Simulation summary

crystal  space group  functional  result
monoclinic H10B2N2 (hydrazine bisborane)  Pc  r2SCAN+rVV10 shifted to the HSE06 gap  n(0) 1.58; high-frequency relative permittivity 2.51; real part of the complex refractive index at 589 nm 1.60; long-wavelength refractive-index anisotropy 0.048; birefringence value (Δn) at λ = 589 nm 0.051; reciprocal dispersive power 59
trigonal NbZrBiO6  P-31c  r2SCAN shifted to the HSE06 gap+SOC  n(0) 2.33; high-frequency relative permittivity 5.44; real part of the complex refractive index at 589 nm 2.45; long-wavelength refractive-index anisotropy 0.068; birefringence value (Δn) at λ = 589 nm 0.061; reciprocal dispersive power 15
triclinic C10H8N2O4S  P-1  r2SCAN+rVV10 shifted to the HSE06 gap  n(0) 1.87; high-frequency relative permittivity 3.51; real part of the complex refractive index at 589 nm 1.98; long-wavelength refractive-index anisotropy 0.637; birefringence value (Δn) at λ = 589 nm 0.799; reciprocal dispersive power 8.5
monoclinic IrY2O6  P21/c  r2SCAN shifted to the HSE06 gap  n(0) 2.42; high-frequency relative permittivity 5.86; real part of the complex refractive index at 589 nm 3.08; long-wavelength refractive-index anisotropy 0.054; birefringence value (Δn) at λ = 589 nm 0.508; E_onset (direct absorption, α = 1/μm) 1.97 eV